| Crystal | Space group | System | Theory | γ [mJ/(mol K²)] | experiment |
|---|---|---|---|---|---|
| RhLi7 | Fm-3m | +1.12% shear strain between [001] and [110] | PBEsol+DMFT | 7.440 | - |
| hcp Co | - | - | PBEsol+DMFT | 12.51 | Sommerfeld coefficient 4.7 mJ/(mol K²) (hex) |
| Ir2Cu2Ni | R-3m | - | PBEsol+DMFT | 14.345 | - |
| rutile NbO2 | P42/mnm | at 2.5 GPa | PBEsol+DMFT | 4.164 | - |
| Cr4Cu2CN | Pmm2 | - | PBEsol+DMFT | 23.000 | - |
| HfTi3S3Se5 | Pm | - | PBEsol+DMFT | 2.08 | - |
| NbAgCu4 | F-43m | - | PBEsol+DMFT | 6.276 | - |
| TiAu2Zn | P4/mmm | on the lattice of TiAu2Al | PBEsol+DMFT | 11.828 | - |
| Cr2RhN | R3m | - | PBEsol+DMFT | 15.224 | - |
| Ti2SnN | P63/mmc | - | PBEsol+DMFT | 9.396 | - |
| SrRhSn | P4/nmm | (100)-oriented surface, 9.0 Å film | PBEsol+DMFT | 4.020 | - |
| NiAu | - | (001)-oriented slab, about 14 Å thick, with Cu for the outermost Au | PBEsol+DMFT | 15.454 | - |